When Ti4NbIn3 [I4/mmm, No. 139] is calculated with DFT-r2SCAN, the permittivity at 633 nm (ε1) is 3.2 and the permittivity at 633 nm (ε2) is 27.